First-principles data

Cu2TaO4 [P-1]
functional: r²SCAN+U+rVV10
density: 7.84 g/cm³
energy above competing phases: 77 meV/atom

Lu2In3P5 [P3m1]
functional: r²SCAN+rVV10
density: 6.00 g/cm³
energy above competing phases: 50 meV/atom
cohesive energy: 4.37 eV/atom
states at Fermi level: 0.08 per eV per atom

Si₂₇.₃Y₇.₇La₃.₅O₄₁.₈N₁₉.₇ glass
functional: r²SCAN+rVV10
remark: a learned potential made the glass
density: 3.657 g/cm³
Young's modulus: 110.648 GPa
mean coordination of the cations: 4.716
mean bond length: 1.974 Å
formation energy: -2.564 eV/atom

CdRbSbBr₆ [P312]
functional: r2SCAN meta-GGA
density: 3.850 g/cm³
mean distance to the nearest neighbour: 2.867 Å
lattice constant a: 7.240 Å
lattice constant c: 7.592 Å
mean distance from Br to its 2 nearest neighbours: 2.807 Å

intermetallic Ca₃CdSn₃ [C2/m]
functional: r2SCAN meta-GGA
density: 4.83 g/cm³
energy above competing phases: 35 meV/atom
cohesive energy: 3.09 eV/atom
states at Fermi level: 0.39 per eV per atom

ZrTiN [Pmmn]
functional: r2SCAN meta-GGA
density: 5.86 g/cm³
energy above competing phases: 73 meV/atom
cohesive energy: 6.40 eV/atom
states at Fermi level: 0.61 per eV per atom

GaSnSbSe5 [P21/m]
functional: r²SCAN+rVV10
density: 5.51 g/cm³
energy above competing phases: 12 meV/atom
cohesive energy: 3.31 eV/atom

CoSF [P3m1]
functional: r²SCAN+rVV10
density: 4.506 g/cm³
mean distance to the nearest neighbour: 2.093 Å
lattice constant a: 3.067 Å
lattice constant c: 4.977 Å
mean distance from the Co site to its 6 nearest neighbours: 2.102 Å